DFT results

When ordered Li0.5Na0.5AlSe2 [#25] is calculated with PET-OMAD-S (machine-learned potential), the unit cell volume is 196.9 Å³ and the number of atoms in the cell is 8.

We ran GGA-PBE on Pd4Ge [I4/m] and found that its unit cell volume is 152.8 Å³, its number of atoms in the cell is 10 and its volume per atom is 15.28 Å³.

When Zn3PrBi2 [#164] is calculated with GGA-PBEsol, the volume of the unit cell is 134.5 Å³ and the number of formula units Z is 1.

We ran vdW-DF2 on BiTeCl [#186] and found that its volume of the conventional unit cell is 221.3 Å³, its number of atoms in the cell is 6 and its volume per atom is 36.89 Å³.

When Ni2Cu3 [Immm] is calculated with EAM (force field), the cell volume V is 115.7 Å³ and the number of formula units Z is 2.

We ran r2SCAN+rVV10 on Ta3SiTe6 [#62] and found that its unit-cell volume is 1042 Å³ and its number of atoms in the cell is 40.

When Hf2Co3Ni4 [#12] is calculated with r2SCAN meta-GGA, the conventional cell volume (18 atoms) is 226.4 Å³ and the volume per atom is 12.58 Å³.

We ran r2SCAN+D4 on BTe [#42] and found that its unit-cell volume is 337.5 Å³ and its number of formula units Z is 8.

When CaCu2In [#51] is calculated with PET-OMat-S (machine-learned potential), the unit cell volume is 156.4 Å³ and the number of atoms in the cell is 8.

We ran MACE-MPA-0 (machine-learned potential) on ordered Sn0.625Ge0.375 [#1] and found that its volume of the unit cell is 225.9 Å³ and its number of atoms in the cell is 8.

When CaS2C2O6F6 [#148] is calculated with rev-vdW-DF2, the conventional cell volume (hexagonal axes, Z = 3) is 753.2 Å³.

When MgNi2As [#63] is calculated with r2SCAN meta-GGA, the unit cell volume is 220.8 Å³ and the number of formula units Z is 4.

When Li2La8Si6O25 [P3] is calculated with r2SCAN meta-GGA, the unit cell volume is 567.0 Å³ and the number of formula units Z is 1.

When GeC [#160] is calculated with GFN1-xTB (tight binding), the unit-cell volume (hexagonal axes) is 670.9 Å³ and the number of formula units Z is 27.

We ran GGA-PBEsol on Al2B3P4Sb [#160] and found that its unit cell volume (hexagonal axes) is 487.2 Å³, its number of atoms in the cell is 30 and its volume per atom is 16.24 Å³.

We ran vdW-DF-cx on Fe2Bi2O7 [C2/m] and found that its cell volume V (Z = 2) is 337.6 Å³.

We ran r2SCAN meta-GGA on KAuS [#63] and found that its unit-cell volume (12 atoms) is 330.6 Å³ and its volume per atom is 27.55 Å³.

When ZnZrRh [#129] is calculated with r2SCAN+rVV10, the cell volume V (6 atoms) is 97.20 Å³ and the volume per atom is 16.20 Å³.

When theta-TaN [P-6m2] is calculated with DFT-LDA, the unit-cell volume is 20.89 Å³, the number of atoms in the cell is 2 and the volume per atom is 10.44 Å³.

When LiScSe2 [#166] is calculated with PET-OMAD-S (machine-learned potential), the unit-cell volume (hexagonal axes, 12 atoms) is 238.3 Å³.

When WSSe [#164] is calculated with r2SCAN+rVV10, the volume of the unit cell (Z = 2) is 117.6 Å³.

When layered LiCoO2 [R-3m] is calculated with GGA-PBE, the volume of the conventional unit cell (hexagonal axes) is 98.26 Å³, the number of formula units Z is 3 and the volume per atom is 8.189 Å³.

We ran r2SCAN meta-GGA on Cd3S2Se [#156] and found that its cell volume (12 atoms) is 318.9 Å³ and its volume per atom is 26.57 Å³.

When LiNiO6I [P312] is calculated with PET-OMAD-S (machine-learned potential), the unit-cell volume (9 atoms) is 100.7 Å³.

We ran PBEsol+D3(BJ) on wurtzite MgSe and found that its unit-cell volume is 101.2 Å³, its number of atoms in the cell is 4 and its volume per atom is 25.30 Å³.

When NaYS2 [#164] is calculated with PET-OMAD-S (machine-learned potential), the unit cell volume is 90.35 Å³ and the number of atoms in the cell is 4.

We ran MACE-MPA-0 (machine-learned potential) on RuPtNiSi6 [#44] and found that its unit cell volume is 269.7 Å³ and its number of formula units Z is 2.

We ran r2SCAN meta-GGA on LiAgF2 [#166] and found that its cell volume V (hexagonal axes, Z = 3) is 142.2 Å³.

We ran r2SCAN+rVV10 on Hg(NH2)Cl [#51] and found that its unit cell volume is 149.4 Å³, its number of formula units Z is 2 and its volume per atom is 14.94 Å³.

When Te [#76] is calculated with r2SCAN+D3(BJ), the cell volume V is 139.7 Å³, the number of atoms in the cell is 4 and the volume per atom is 34.93 Å³.

When MnUSnO6 [P312] is calculated with r2SCAN+U, the volume of the conventional unit cell (Z = 1) is 112.8 Å³.

When RbNbB2O6 [#31] is calculated with r2SCAN+rVV10, the cell volume (Z = 2) is 275.4 Å³.